Calculated properties

| Compound | Symmetry | Functional | Unit cell volume [Å³] | Number of atoms in the cell |
|---|---|---|---|---|
| tetragonal Zr$_4$PtCu | I422 | hybrid DFT (HSE06) | 235.6 | 12 |